| Compound | Symmetry | Case | Functional | Remark | Magnetic moment [μ_B/atom] |
|---|---|---|---|---|---|
| tetragonal Mo2W | I4/mmm | - | PBEsol | - | 0.00 |
| trigonal C5N6 | P3_221 | - | r2SCAN | - | 0.00 |
| trigonal Al3Pt2V | P-3m1 | - | r2SCAN | the magnetic order is undecided | 0.02 |
| monoclinic NiRuS4 | P2_1/c | - | r2SCAN | - | 0.00 |
| Tl2MoF5 | C2/c | - | r2SCAN+U | - | 0.00 |
| V2MnNi | Fm-3m | - | r2SCAN | - | 0.64 |
| orthorhombic AtCrS | Pmmn | - | r2SCAN+rVV10 | - | 1.00 |
| monoclinic CuHfSc | C2/m | - | r2SCAN | - | 0.24 |
| Sr6MnIn(BO3)6 | P-1 | - | r2SCAN+U | - | 0.12 |
| Tl5Cd2Cl12 | C2/m | - | r2SCAN+rVV10 | - | 0.05 |
| cubic europium(II,III) sulfide | I-43d | - | r2SCAN+rVV10 | - | 2.71 |
| hexagonal manganese bromide | P6_3mc | two-dimensional crystal, 1 layer thick | EV93 | - | 1.67 |
| trigonal Fe2O9RuSr3 | P-3m1 | - | r2SCAN | - | 0.00 |
| rhombohedral Ge3Ir2Te3 | R-3 | - | r2SCAN | - | 0.00 |
| tetragonal CoHf2Mo | P4/mmm | - | r2SCAN | - | 0.00 |
| orthorhombic Al3As3BeS | Pmn2_1 | - | HSEsol | - | 0.00 |
| tetragonal BiMgRb | P4/nmm | - | r2SCAN | - | 0.00 |
| tetragonal SiSnV2Zr2 | P4mm | - | r2SCAN | - | 0.00 |
| monoclinic CoMnSi | Cm | - | PBEsol | not the ground state; doubtful | 0.00 |
| TlVAsI6 | P312 | - | r2SCAN+U+rVV10 | - | 0.00 |
| Tl3InNp2Se6 | C2/m | - | r2SCAN+rVV10 | - | 0.67 |
| tetragonal Fe6MoSn4 | I4/mmm | - | r2SCAN | - | 0.00 |
| rhombohedral Co2H6HfTh | R-3m | - | r2SCAN | - | 0.20 |
| monoclinic CeLaNa2Se4 | P2/m | - | r2SCAN+rVV10 | - | 0.00 |